Simulation summary

Task: estimate the GGA-PBEsol result for tetragonal AlInTiHf (space group P4mm, #99).
Answer: min. optical phonon freq. at Γ (imag. as negative) 92.86 cm⁻¹, basal-plane resistivity due to electron-phonon scattering at room temperature 16.19 micro-ohm cm, phonon-induced electrical resistivity in the c direction at room temperature 73.59 micro-ohm cm, electron-phonon coupling constant λ 0.349 and electronic mean free path at room temperature 5.623 nm

Task: estimate the r²SCAN result for α-Pa.
Answer: CIE 1976 lightness 89, CIELAB a* 0.00, colour coordinate b* 7 and C*ab 7

Q: What does r²SCAN give for amorphous Sn51Zn24Hf14In11 oxide (remark: a learned potential made the glass)?
A: The ε(0) is 16.3.

Task: estimate the r²SCAN result for tetragonal Ga4Hf2Y (space group I4/mmm, #139).
Answer: wavelength of the dip in R(λ) 620 nm and reflectivity at the dip 43 %

Task: estimate the r²SCAN result for hexagonal ZnCu2Ca (space group P6_3/mmc, #194).
Answer: enthalpy of formation -0.18 eV atom⁻¹

Task: estimate the r²SCAN result for tetragonal InNi6Te2 (space group I4mm, #107).
Answer: mean Bader atomic volume of nickel 12.2 Å^3, mean Bader atomic volume of indium 14.5 Å^3 and mean Bader atomic volume of tellurium 24.3 Å^3

Task: estimate the r2SCAN+rVV10 result for tetragonal Ba4GeSb4 (space group P4_2/nmc, #137).
Answer: energy above the convex hull 31 meV atom⁻¹, cohesive energy (E_coh) 3.74 eV atom⁻¹, crystallographic density Dx 5.19 g cm⁻³ and DFT+SOC formation energy -1.062 eV atom⁻¹

Q: What does r2SCAN+rVV10 give for rhombohedral Ti2Se2S (space group R-3m, #166)?
A: The unscreened intraband plasma energy is 3.03 eV, the lowest bare plasma energy over all polarisations is 1.60 eV, the lowest volume plasmon energy Ep is 6.33 eV, the opaque-surface solar absorptance α_sol is 54 %, the T_vis of a 10 nm film is 37 % and the hyperbolic window width is 0.38 eV.

Task: estimate the optB88-vdW result for tetragonal Sn2Cr (space group I4/mmm, #139).
Answer: enthalpy of formation 0.42 eV atom⁻¹

Task: estimate the r²SCAN result for the (0001) surface of NaAlP (space group P-3m1).
Answer: valence band maximum below the vacuum level 2.35 eV

Task: estimate the MACE-MPA-0 (machine-learned potential) result for NpCo2Si2 (space group I4/mmm) (remark: not the ground state).
Answer: volume 14.9 Å³/atom

Task: estimate the HSE06 result for a configurationally random alloy of Zr0.37Hf0.63Se2 (space group P-3m1, #164).
Answer: theoretical Eg (with SOC) 0.90 eV, smallest direct gap among the calculated k-points 2.04 eV and theoretical bowing constant of the band gap 0.09 eV

Q: What does r²SCAN give for orthorhombic ScBa3N3 (space group Pnma, #62)?
A: The net magnetic moment μ is 0.00 μB per atom.

Q: What does r2SCAN+rVV10 shifted to the HSE06 gap give for monoclinic SnGe2S6 (space group C2/c, #15)?
A: The long-wavelength refractive index is 2.44, the electronic dielectric constant is 5.94, the 589 nm refractive index is 2.60, the long-wavelength Δn is 0.131, the double refraction for 589 nm light is 0.137 and the Abbe no. is 11.

Task: estimate the r2SCAN shifted to the HSE06 gap result for Na3IrO4 (space group Cmmm).
Answer: theoretical absorption edge offset above Eg 0.21 eV, threshold energy for direct absorption of 10 per micrometer 2.67 eV, α_dir(589 nm) 0.00 per μm and maximum theoretical PV efficiency for a 0.5-micrometer-thick absorber (direct absorption only) 10.8 %

Task: estimate the r²SCAN result for tetragonal SnAcKO4 (space group I4mm, #107).
Answer: me* in the ab plane 0.36 m_e and c-axis electron effective mass 0.58 m_e

Q: What does PET-MAD-S 1.6 (machine-learned potential) give for orthorhombic HgAsP (space group Pbcm, #57) (superlattice, 2/2 stacking) (remark: doubtful: it relaxed to a cell whose proportions differ from the given one's by over 8%)?
A: The modulus of rigidity (Hill average) is 9.98 GPa, the Hill-averaged Young's modulus is 26.19 GPa, the isotropic Poisson ratio (VRH) is 0.312, the speed of sound (longitudinal, polycrystalline) is 2.300 km/s, the polycrystalline shear wave velocity is 1.202 km/s and the Debye temperature derived from elastic moduli is 137.8 K.

Task: estimate the r²SCAN result for half-Heusler NiScSb.
Answer: constant-volume specific heat (Cv, 298 K) 0.309 J/g·K

Q: What does r²SCAN give for the (10-10) surface of double hexagonal close-packed La (terminated by a half layer of La, with La beneath)?
A: The half the trace of the surface stress tensor (tensile positive) is 0.6 N/m.

Q: What does r²SCAN give for monoclinic RuSr2Na3O6 (space group C2/m, #12)?
A: The volume is 14.0 Å³/atom.

Q: What does r²SCAN give for hexagonal GaZr4C2S (space group P-6m2, #187)?
A: The volume is 16.3 Å³/atom.

Task: estimate the PET-OMAD-S+D3(BJ) (machine-learned potential) result for hexagonal MoWS4 (space group P-6m2, #187) (under uniaxial strain of -2% in the [11-20] direction).
Answer: strain energy 4.870 meV atom⁻¹ and axial stress under uniaxial loading (tensile positive) -4.879 GPa

Q: What does HSE06 + spin-orbit coupling give for mobile holes (h⁺) in rhombohedral AuLiF6 (space group R-3, #148) (remark: The holes are so heavy that they may hop rather than move in bands, which the calculation assumes)?
A: The Seebeck coefficient (1e+18 cm⁻³ doping, 300 K) is 812 uV/K, the Seebeck coefficient (1e+19 cm⁻³ doping, 300 K) is 614 uV/K, the Seebeck coefficient (1e+20 cm⁻³ doping, 300 K) is 416 uV/K and the Seebeck coefficient (1e+21 cm⁻³ doping, 300 K) is 219 uV/K.

Q: What does mBJ give for rhombohedral YbCsO2 (space group R-3m, #166)?
A: The electron band mass is 0.48 m_e.

Q: What does HSE06 + spin-orbit coupling give for holes in LaTaON2 (space group Fmmm)?
A: The Seebeck coefficient (1e+18 cm⁻³ doping, 900 K) is 758 uV/K, the Seebeck coefficient (1e+19 cm⁻³ doping, 900 K) is 561 uV/K, the Seebeck coefficient (1e+20 cm⁻³ doping, 900 K) is 363 uV/K and the Seebeck coefficient (1e+21 cm⁻³ doping, 900 K) is 175 uV/K.

Q: What does r2SCAN+U give for triclinic MnSO4F (space group P-1, #2)?
A: The volume is 12.2 Å³/atom.

Task: estimate the r2SCAN + spin-orbit coupling result for monoclinic CsAcC2O6 (space group C2/c, #15).
Answer: SOC-induced valence-band spin splitting 0.00 meV, α (VB spin splitting) 0.00 eV Å, conduction-electron spin splitting 0.00 meV and coefficient α of the linear-in-k spin splitting in the conduction band 0.00 eV Å

Task: estimate the r2SCAN with HSE06 band edges result for Cu on Hf's site in Cu2HfTe2Se (space group C2/m) (remark: further charges may be stable).
Answer: (−/2−) defect level above the top of the valence band 0.08 eV, (−/2−) defect level below the bottom of the conduction band 0.81 eV, (2−/3−) defect level above the top of the valence band 0.86 eV and (2−/3−) defect level below the bottom of the conduction band 0.02 eV

Q: What does SevenNet-0 (machine-learned potential) give for hexagonal Al5NiY3 (space group P-62m, #189)?
A: The enthalpy of formation is -0.55 eV atom⁻¹.

Q: What does HSE06 + spin-orbit coupling give for orthorhombic Sn2Li7 (space group Cmmm, #65)?
A: The undoped electrical conductivity over relaxation time along the a axis at room temperature is 100 ×10¹⁸ per Ω m s, the undoped electrical conductivity over relaxation time along the a axis at 600 K is 110 ×10¹⁸ per Ω m s, the undoped electrical conductivity over relaxation time along the a axis at 900 K is 110 ×10¹⁸ per Ω m s, the relaxation-time-normalized electrical conductivity of the undoped crystal parallel to the b axis at room temperature is 28 ×10¹⁸ per Ω m s, the relaxation-time-normalized electrical conductivity of the undoped crystal parallel to the b axis at 600 K is 29 ×10¹⁸ per Ω m s and the relaxation-time-normalized electrical conductivity of the undoped crystal parallel to the b axis at 900 K is 32 ×10¹⁸ per Ω m s.

Q: What does HSE06+D3 give for TiCl4 (space group P21/c)?
A: The enthalpy of formation is -1.74 eV atom⁻¹.

Task: estimate the r2SCAN+rVV10 result for tetragonal Ge5Te4Se (space group I4/mmm, #139).
Answer: Ge 4s PDOS per atom integrated over occupied states 1.9, occupied Ge 4s band center relative to the valence band maximum -7.76 eV, Ge 4p PDOS per atom integrated over occupied states 2.1, Te 5s PDOS per atom integrated over occupied states 1.8, occupied Te 5s band center relative to the valence band maximum -11.74 eV and Te 5p PDOS per atom integrated over occupied states 4.1